Computed values

CdHgZn4S2Te4 (space group C222) by DFT (PBEsol) → cell volume 639.8 Å³, number of atoms in the cell 24
SrCa4Si2 (space group Pmc21) by r2SCAN meta-GGA → cell volume 1760 Å³, number of formula units Z 8, volume per atom 31.43 Å³
SiGe (space group P3m1) by AM05 → cell volume 255.6 Å³, number of formula units Z 6, volume per atom 21.30 Å³
BiSbTe3 (space group R3m) by DFT (PBEsol) → cell volume (hexagonal axes) 469.0 Å³, number of formula units Z 3
Ga4As3Sb (space group R3m) by r2SCAN meta-GGA → cell volume (hexagonal axes, 24 atoms) 582.0 Å³
ZrVS2Se2 (space group P2/m) by rev-vdW-DF2 → cell volume (6 atoms) 125.3 Å³, volume per atom 20.89 Å³
RaHfSe3 (space group C2/m) by r2SCAN meta-GGA → cell volume (20 atoms) 596.2 Å³
Ag2CdSiTe3Se (space group P1) by r²SCAN+rVV10 → cell volume 235.7 Å³, number of formula units Z 1, volume per atom 29.46 Å³
MgSc2SnO6 (space group R3) by SevenNet-l3i5 (machine-learned potential) → cell volume (hexagonal axes) 355.3 Å³, number of atoms in the cell 30, volume per atom 11.84 Å³
La2ZnCu3 (space group Pmm2) by DFT (PBEsol) → cell volume (6 atoms) 121.8 Å³
Pb2HgSnSe4 (space group P2/m) by mBEEF → cell volume 219.7 Å³, number of atoms in the cell 8
LaSI (space group R-3m) by PET-OMAD-S+D3(BJ) (machine-learned potential) → cell volume (hexagonal axes, Z = 6) 574.7 Å³, volume per atom 31.93 Å³
wurtz-stannite Cu2MgSiS4 by vdW-DF-cx → cell volume 296.8 Å³, number of atoms in the cell 16
HfNbO4 (space group I-4m2) by DFT (PBEsol) → cell volume 160.4 Å³, number of formula units Z 2
In2Al4P3Bi3 (space group P3m1) by PET-OMAD-S (machine-learned potential) → cell volume (Z = 1) 327.5 Å³
FeSi2 (space group P6/mmm) by HISS → cell volume (3 atoms) 41.03 Å³, volume per atom 13.68 Å³